First-principles data

Task: estimate the r2SCAN meta-GGA result for Ag3Co5 [Pmm2].
Answer: density of electronic states g(E) within roughly 0.2 eV on either side of the Fermi level 0.687 states/eV per atom, spin polarization near the Fermi level -63.07 % and maximum atom-resolved spin moment 1.994 μB

Task: estimate the GAM result for trigonal Al6 Cu3 Ru1 [No. 156] (sheared by +1.2% between the [1-100] and [0001] axes).
Answer: density of electronic states g(E) within roughly 0.2 eV on either side of the Fermi level 0.217 states/eV per atom, strain-induced change in total energy 0.507 meV/atom and shear stress τ 0.878 GPa

Q: What does r2SCAN meta-GGA give for hexagonal Au1 In3 Rh2 Y3 [No. 189]?
A: The density of electronic states g(E) within roughly 0.2 eV on either side of the Fermi level is 0.602 states/eV per atom.

Q: What does HISS give for tetragonal As1 Te1 U1 [No. 129] (+3% equibiaxial strain in (001)) (remark: doubtful: the run may have ended in a false, metastable or unconverged electronic or spin state)?
A: The density of electronic states g(E) within roughly 0.2 eV on either side of the Fermi level is 0.270 states/eV per atom, the spin polarization near the Fermi level is 41.92 %, the maximum atom-resolved spin moment is 2.055 μB, the strain-induced change in total energy is 42.18 meV/atom and the average in-plane stress (tensile positive) is 3.823 GPa.
When unstrained As1 Te1 U1 (UGeTe type, I4/mmm) is measured, the ordered moment is 1.6 μB (for U).

Task: estimate the r2SCAN meta-GGA result for orthorhombic Hf1 Ni5 [No. 65] (-1.5% equibiaxial strain in (100)) (remark: doubtful: the average over energy may be far from the value at the Fermi level itself, and can even change the other way).
Answer: density of electronic states g(E) within roughly 0.2 eV on either side of the Fermi level 0.989 states/eV per atom

Q: What does HSE06 hybrid DFT give for Zr4GaC2S [P-6m2]?
A: The density of electronic states g(E) within roughly 0.2 eV on either side of the Fermi level is 0.196 states/eV per atom.

Task: estimate the optPBE-vdW result for the (100) surface of ZrPt7Si2 [I4/mmm] (6.0 Å film).
Answer: density of electronic states g(E) within roughly 0.2 eV on either side of the Fermi level 0.593 states/eV per atom

Q: What does GAM give for Ti5Te4 [I4/m] (-3% uniaxial strain along [110], other dimensions held)?
A: The density of electronic states g(E) within roughly 0.2 eV on either side of the Fermi level is 0.762 states/eV per atom.

Task: estimate the r2SCAN meta-GGA result for tetragonal Hf1 Nb1 Rh6 [No. 123].
Answer: density of electronic states g(E) within roughly 0.2 eV on either side of the Fermi level 0.601 states/eV per atom

Q: What does MS2 give for Cr8Al [I4/mmm] (-0.5% uniaxial strain along [001])?
A: The density of electronic states g(E) within roughly 0.2 eV on either side of the Fermi level is 0.665 states/eV per atom.

Q: What does r2SCAN meta-GGA give for trigonal C1 Hf1 Mo1 N1 [No. 156]?
A: The density of electronic states g(E) within roughly 0.2 eV on either side of the Fermi level is 0.357 states/eV per atom.

Q: What does OFR2 give for Ti4Mn3Pd [P4/mmm]?
A: The density of electronic states g(E) within roughly 0.2 eV on either side of the Fermi level is 0.606 states/eV per atom, the spin polarization near the Fermi level is -54.88 % and the maximum atom-resolved spin moment is 0.884 μB.

Task: estimate the DFT (PBEsol) result for a (001) film of Rh2B (about 8 Å thick, with Pd for the outermost Rh).
Answer: density of electronic states g(E) within roughly 0.2 eV on either side of the Fermi level 0.702 states/eV per atom

Task: estimate the HSE06 hybrid DFT result for the (10-10) facet of hexagonal Bi2 Co1 In6 [No. 189] (13.8 Å slab).
Answer: density of electronic states g(E) within roughly 0.2 eV on either side of the Fermi level 0.388 states/eV per atom

Task: estimate the WC result for B20 PtAl [P213] (-1.6% biaxial strain in the (111) plane).
Answer: density of electronic states g(E) within roughly 0.2 eV on either side of the Fermi level 0.203 states/eV per atom

Task: estimate the TM result for orthorhombic Hf2 N1 Zr1 [No. 71] (with the lattice vectors of Hf2TiN).
Answer: density of electronic states g(E) within roughly 0.2 eV on either side of the Fermi level 0.620 states/eV per atom and average band velocity magnitude at E_F 3.710 10⁵ m/s

Task: estimate the DFT (PBEsol) result for tetragonal Be1 Cd3 N2 O1 [No. 123].
Answer: density of electronic states g(E) within roughly 0.2 eV on either side of the Fermi level 0.097 states/eV per atom

Task: estimate the r2SCAN meta-GGA result for monoclinic Ir5 Rh1 Si4 [No. 12] (+3.6% equibiaxial strain in (001)).
Answer: density of electronic states g(E) within roughly 0.2 eV on either side of the Fermi level 0.226 states/eV per atom, strain-induced change in total energy 55.16 meV/atom and average in-plane stress (tensile positive) 16.32 GPa

Q: What does r2SCAN meta-GGA give for monoclinic In2 Ni3 Te2 [No. 12] (ε_biax = +1.5% in the (100) plane, all other strains zero)?
A: The density of electronic states g(E) within roughly 0.2 eV on either side of the Fermi level is 0.473 states/eV per atom, the strain-induced change in total energy is 4.590 meV/atom and the average in-plane stress (tensile positive) is 2.583 GPa.

Task: estimate the DFT-LDA result for cubic Al1 Pt7 [No. 225] (ε_[111] = +2%, uniaxial) (remark: doubtful: the average over energy may be far from the value at the Fermi level itself, and can even change the other way).
Answer: density of electronic states g(E) within roughly 0.2 eV on either side of the Fermi level 1.097 states/eV per atom

Q: What does GAM give for NiAs-type IrSn [P63/mmc] (at 1.5 GPa)?
A: The density of electronic states g(E) within roughly 0.2 eV on either side of the Fermi level is 0.396 states/eV per atom and the average band velocity magnitude at E_F is 7.692 10⁵ m/s.

Q: What does rVV10 give for InTe2 [P-3m1]?
A: The density of electronic states g(E) within roughly 0.2 eV on either side of the Fermi level is 0.621 states/eV per atom, the average band velocity magnitude at E_F is 7.243 10⁵ m/s and the relative energy vs. the Cmcm polymorph is 38.79 meV/atom.

Task: estimate the r2SCAN+SOC result for RuO2 [P42/mnm] (+3% biaxial strain in the (110) plane).
Answer: density of electronic states g(E) within roughly 0.2 eV on either side of the Fermi level 0.521 states/eV per atom, strain-induced change in total energy 37.31 meV/atom and average in-plane stress (tensile positive) 18.08 GPa

Task: estimate the r2SCAN meta-GGA result for orthorhombic Cu3 O5 Sr2 [No. 65] (ε_[100] = +1.6%, uniaxial).
Answer: density of electronic states g(E) within roughly 0.2 eV on either side of the Fermi level 0.315 states/eV per atom, strain-induced change in total energy 1.887 meV/atom and uniaxial normal stress (compression negative) 2.933 GPa